We ran r2SCAN on Na2IrC2 (P-3m1) and found that its cell volume (Z = 1) is 94.95 Å³ and its volume per atom is 18.99 Å³.

When Zr2Ag2In3Sn (Fmmm) is calculated with r2SCAN+rVV10, the conventional cell volume is 656.9 Å³, the number of formula units Z is 4 and the volume per atom is 20.53 Å³.

We ran r2SCAN on CsMg2Zn2P3 (P-4m2) and found that its conventional cell volume is 185.0 Å³, its number of atoms in the cell is 8 and its volume per atom is 23.12 Å³.

When CaHgZnSi2 (I-4m2) is calculated with r2SCAN, the cell volume (10 atoms) is 198.2 Å³.

When In2Te5 (I4/m) is calculated with r2SCAN, the unit cell volume is 503.2 Å³ and the number of formula units Z is 2.

When TiAgAl2 (P4/mmm) is calculated with MACE-MPA-0 (machine-learned potential), the conventional cell volume is 63.67 Å³, the number of formula units Z is 1 and the volume per atom is 15.92 Å³.

We ran r2SCAN on Y2PtNi (P4/mmm) and found that its unit-cell volume (Z = 1) is 80.74 Å³.

We ran r2SCAN on BaO (F-43m) and found that its conventional cell volume (Z = 4) is 208.0 Å³.

When CuHg2 (P4/mmm) is calculated with r2SCAN+rVV10, the unit cell volume (Z = 1) is 60.00 Å³.

When In2SnO5 (P-1) is calculated with r2SCAN+rVV10, the unit cell volume is 393.0 Å³ and the number of atoms in the cell is 32.

We ran PBE on c-BAs and found that its unit cell volume (8 atoms) is 111.7 Å³.

We ran HSE06+D3 on LiSrSb (Pnma) and found that its unit cell volume (Z = 4) is 304.1 Å³.

We ran MS2 on fluorite-type LuH2 (Fm-3m) and found that its volume of the unit cell (Z = 4) is 123.5 Å³.

We ran PBEsol on SiGe (Cm) and found that its cell volume is 514.8 Å³ and its number of formula units Z is 12.

When chalcopyrite AgGaSe2 is calculated with PBEsol, the cell volume V (Z = 4) is 389.0 Å³.

When A15 Mo3Os (Pm-3n) is calculated with PBE, the conventional cell volume is 123.9 Å³, the number of formula units Z is 2 and the volume per atom is 15.48 Å³.

We ran PBEsol on La3Ir2 (R-3) and found that its unit-cell volume (hexagonal axes, Z = 9) is 1150 Å³.

We ran r2SCAN+U on Li4Ni3Sn(PO4)4 (Pm) and found that its cell volume V (28 atoms) is 300.7 Å³ and its volume per atom is 10.74 Å³.

We ran HSE06+D3 on chalcopyrite CdGeP2 (I-42d) and found that its conventional cell volume (Z = 4) is 346.1 Å³.

When Al2SnSi3O11 (P1) is calculated with HSE06+D3(BJ), the volume of the conventional unit cell is 224.1 Å³, the number of atoms in the cell is 17 and the volume per atom is 13.18 Å³.

We ran r2SCAN+U on K5Mo11O31 (P1) and found that its volume of the conventional unit cell (47 atoms) is 617.6 Å³ and its volume per atom is 13.14 Å³.

We ran r2SCAN on CdCuZn2 (P4/mmm) and found that its cell volume (Z = 1) is 59.75 Å³.

When InGaAlBP4 (I-4) is calculated with PBEsol, the unit cell volume is 300.7 Å³ and the number of atoms in the cell is 16.

We ran r2SCAN on ordered Sc0.5Ga2.5BN4 (P3m1) and found that its conventional cell volume is 167.7 Å³ and its number of atoms in the cell is 16.